Computed values

| Formula | Space group | Theory | Result |
|---|---|---|---|
| ZrOTe | P4/nmm | DFT-r2SCAN | unit-cell volume 124.1 Å³; number of atoms in the cell 6 |
| La8P4Se2S | C2/m | DFT-HSE06 | cell volume V 867.4 Å³; number of atoms in the cell 30 |
| BiSb3Se2Te4 | Pm | MACE-MPA-0+D3(BJ) (machine-learned potential) | unit cell volume (Z = 1) 304.8 Å³; volume per atom 30.48 Å³ |
| Ca2ZrPbO6 | C2/m | DFT-HSE06 | volume of the conventional unit cell 268.4 Å³; number of formula units Z 2 |
| Fe2PtPdNi2 | P4/mmm | SevenNet-l3i5 (machine-learned potential) | cell volume V (Z = 1) 77.59 Å³ |
| CuAl2-type In2Cu | - | rMS-RPBEl | volume of the conventional unit cell 235.6 Å³; number of formula units Z 4; volume per atom 19.63 Å³ |
| Li2CeSnS4 | P2/m | DFT-r2SCAN | cell volume V (8 atoms) 168.7 Å³ |
| ordered Sn0.25Si0.75 | P3m1 | CHGNet 0.3.0 (machine-learned potential) | cell volume 95.25 Å³; number of atoms in the cell 4 |